[r2SCAN] CaAcZn2 in Fm-3m: total spin moment = 0.00 μB/formula unit
[r2SCAN] BaMn2Sb2 in I4/mmm: magnetic moment per formula unit = 0.00 μB
[r2SCAN] LiSr2Ga7 in P-4m2: net magnetic moment = 0.00 μB per formula unit
[HSE06] Ca8Ti7SiO24 in I4/m: magnetic moment per formula unit = 0.00 μB
[r2SCAN+U] double perovskite Ca2CoTeO6: total spin moment = 0.00 μB/formula unit
[r2SCAN] K2CaZnF6 in Fm-3m: total magnetic moment = 0.00 μB per formula unit
[r2SCAN] La3Ni4Ge2 in P-62m: total spin moment = 0.00 μB/formula unit
[LDA] TaVGe in P-62m: total magnetic moment = 0.70 μB/formula unit
[r2SCAN+rVV10] CoSb2Te5 in C2/m: total magnetic moment per formula unit = 0.00 μB
[WC] MnNiP in P-62m (remark: other calculations of this phase find no net moment): magnetic moment = 2.31 μB per formula unit
[PBEsol] RuSn in Cmmm: magnetic moment = 0.42 μB per formula unit
[r2SCAN+rVV10] LuCdAsSe in P63mc: total spin moment = 0.00 μB/formula unit